At the r2SCAN+rVV10 level, Rb2PbSnSb2 (space group P3m1) shows an energy above the convex hull of 5 meV atom⁻¹, an E$_{coh}$ of 2.72 eV/atom, a crystal density of 5.27 g cm⁻³ and a formation energy with SOC of -0.416 eV/atom.

According to r2SCAN+U, SrZnVP$_{2}$O$_{8}$ (space group P$\bar{1}$) has an energy above the convex hull of 25 meV atom⁻¹ and a crystal density of 4.16 g cm⁻³.

At the r²SCAN level, TaAm$_{3}$O$_{7}$ (space group Cmcm) shows an energy above the convex hull of 0.0 meV atom⁻¹, an E$_{coh}$ of 6.45 eV/atom, a crystal density of 10.88 g cm⁻³ and a formation energy with SOC of -3.325 eV/atom.

At the r2SCAN+U level, V$_{2}$OF$_{5}$ (space group P1) shows an energy above the convex hull of 0.0 meV atom⁻¹ and a crystal density of 3.54 g cm⁻³.

At the r2SCAN+rVV10 level, LaCsPo$_{2}$ (space group R$\bar{3}$m) shows an energy above the convex hull of 0.0 meV atom⁻¹, an E$_{coh}$ of 3.98 eV/atom, a crystal density of 6.32 g cm⁻³ and a formation energy with SOC of -1.411 eV/atom.

At the r²SCAN level, YNiIO6 (space group P312) shows an energy above the convex hull of 0.0 meV atom⁻¹, an E$_{coh}$ of 4.61 eV/atom, a crystal density of 5.57 g cm⁻³ and a formation energy with SOC of -1.595 eV/atom.

According to r2SCAN+rVV10, C2H8NO5P (space group P21/c) has an energy above the convex hull of 91 meV atom⁻¹, an E$_{coh}$ of 4.35 eV/atom and a crystal density of 1.73 g cm⁻³.

According to r²SCAN, PdCdLiF$_{6}$ (space group P4$_{2}$nm) has an energy above the convex hull of 52 meV atom⁻¹, an E$_{coh}$ of 3.50 eV/atom and a crystal density of 4.91 g cm⁻³.